Simulation summary

Formula  Space group  Theory  Remark  Result
hexagonal Mn₂AsP  P6̄m2  r²SCAN  -  total spin moment per formula unit 0.00 μB
monoclinic Y₄MnN₅  C2/m  r²SCAN+U  -  magnetic moment 0.00 μB per formula unit
trigonal Ag₃InF₆  P3̄1c  r²SCAN+rVV10  -  total spin moment per formula unit 0.00 μB
monoclinic ScTi₅N₄  C2/m  r²SCAN  -  total spin moment 0.00 μB/formula unit
Na7Ca3Mo6O25  P-6  r²SCAN+U  the magnetic order is undecided  total spin moment 1.00 μB/formula unit
tetragonal VWPt₄  P4/mmm  r²SCAN  -  total magnetic moment 0.00 μB/formula unit
tetragonal Ir₄Au₅Ni  P4/mmm  LDA  another spin order may be lower  total magnetic moment 0.78 μB/formula unit
trigonal Sc₃CS₂  P3̄m1  r²SCAN  -  magnetic moment 0.00 μB/formula unit
rhombohedral KInI₂  R3̄m  r²SCAN+rVV10  -  net moment per formula unit 0.00 μB
tetragonal Cs₂CdFeO₄  I4̄  r²SCAN+U  -  total spin moment per formula unit 0.00 μB
TaO2I  Cmcm  r²SCAN+rVV10  -  magnetic moment 0.00 μB/formula unit
tetragonal AgLiMnAsTe₄  I4̄  PBEsol  another spin order may be lower  magnetic moment per formula unit 4.00 μB
cubic Cs₂RbAlBr₆  Fm3̄m  r²SCAN+rVV10  -  magnetic moment 0.00 μB/formula unit
tetragonal TmAgSe₂  P4̄2₁m  HISS  other calculations of this phase find no net moment  total magnetization per formula unit 2.0 μB
rhombohedral NiI₃  R3̄  HSE06+D3(BJ)  other calculations of this phase find no net moment  total magnetic moment 1.00 μB/formula unit
orthorhombic Sr₂NiH₅  Pmn2₁  HSE06  -  total magnetization per formula unit 0.00 μB
orthorhombic Ba₃ScInN₄  Pmm2  r²SCAN  -  total spin moment 0.22 μB/formula unit
tetragonal Fe₄Ni₅  I4/mmm  r²SCAN  -  total magnetization per formula unit 14.77 μB
orthorhombic AlTa₂O₆  Cmmm  r²SCAN  -  total magnetic moment per formula unit 0.00 μB
cubic NbIn₄  Im3̄m  r²SCAN  the magnetic order is undecided  magnetic moment per formula unit 0.00 μB
trigonal BiGeTe₃  P3̄1m  r²SCAN+rVV10  -  magnetic moment 0.00 μB per formula unit
cubic RuMnCoSi  F4̄3m  PBE  -  net magnetic moment 4.01 μB per formula unit
triclinic BiTa₇V₇ReO₄₀  P1  r²SCANh  -  net magnetic moment 0.00 μB/formula unit
cubic MnPd₂Li  Fm3̄m  PBEsol  -  net magnetic moment 4.50 μB/formula unit
hexagonal FePO₄  P6₄22  r²SCAN+U  -  total magnetization 0.00 μB per formula unit
orthorhombic La₄Pt₃Si  Pmn2₁  r²SCAN  -  magnetic moment per formula unit 0.00 μB
trigonal Fe₃Co₄Pd₃  P3m1  HSEsol  another spin order may be lower  magnetic moment 18.20 μB per formula unit
NaCl-type SrSe  -  HSEsol  -  total spin moment per formula unit 0.00 μB
SrCuV2O7  Pnma  r²SCAN+U  -  magnetic moment per formula unit 1.00 μB
trigonal La₂Os₂I  P3̄m1  r²SCAN+rVV10  -  magnetic moment per formula unit 0.00 μB
orthorhombic Mn₂ClI₅  Amm2  HSE06  another spin order may be lower  net moment 8.0 μB/formula unit
orthorhombic CsWSbO₆  Imma  r²SCAN  -  magnetic moment per formula unit 0.00 μB